DFT results

r²SCAN+rVV10 predicts that P4/nmm SnO(001) on C2/c CaAl4O7(110) has a work per unit area to separate the interface into two free surfaces of 0.63 J/m^2, a minimum atom–atom distance between film and substrate of 2.69 angstrom and an interfacial dipole of -0.33 eV.

r²SCAN with HSE06 band edges gives IrO2 on GaP(110) (remark: this method failed a lab check: a barrier's change between two contacts on one III–V crystal; this method failed a lab check: a barrier's change between two nitrides or other such compounds on Si or Ge) an n-type Schottky barrier height of 0.284 eV and a p-type Schottky barrier height of 1.95 eV.

r²SCAN+rVV10 predicts that La4GeAs2S [P2/m] has a N_3p(E_F) of S in states/(eV·S atom) of 0.009.

PBEsol predicts that a neutral Ag-on-Ti antisite defect (Ag_Ti) in Ag2MgSe4Ti [#82] (32-atom cell, from the pure elements) has an energy of formation of 4.32 eV.

r2SCAN gives Au2SbZn2 [#139] a formation energy from the elements of -0.08 eV/atom.

HSE06 with spin–orbit coupling predicts that electrons in CaIn2As2 [R-3m] has a 600 K Seebeck coefficient when doped to 1e+18 carriers per cubic centimeter of -317 μV K⁻¹, a 600 K Seebeck coefficient when doped to 1e+19 carriers per cubic centimeter of -196 μV K⁻¹ and a 600 K Seebeck coefficient when doped to 1e+20 carriers per cubic centimeter of -113 μV K⁻¹.

r²SCAN+rVV10 predicts that Ir(001) on Cu2O(111) (remark: this method failed a lab check: a work of adhesion's change between two substrates) has a reversible work per unit area to separate the interface into two free surfaces of 2.87 J/m^2, a work of adhesion (limited to the metal's work of cohesion) of 2.87 J/m^2 and a Young's contact angle of 101 degrees.

r2SCAN predicts that ordered RbVBr2.5Cl0.5 [#38] (remark: not the ground state; doubtful) has a harmonic average of the effective mass of holes over crystal directions of 2.854 m0.

HSE06 predicts that NiB2O4 [I-42d] has a calculated E_g^dir of 3.32 eV.

r2SCAN gives HfPtSi2 [#63] (remark: metallic, and in good metals electrons carry most of the heat) a ratio of bulk to shear moduli (K/G) of 2.20, a longitudinal speed of sound of 5.03 km/s, a sound velocity v_T (shear mode) of 2.67 km/s, an average sound velocity of 2.99 km/s, a θ_D of 352 K and a κ_min of 0.90 W/m·K.

HSE12 predicts that HgK2Se4Si [#121] (on the lattice of K2HgGeSe4) has a calculated minimum vertical band gap of 3.143 eV and a harmonic average of the effective mass of holes over crystal directions of 1.150 m0.

SCAN predicts that AlAu4Sc [#216] has a DOS within ~0.2 eV of E_F of 0.253 states/eV per atom.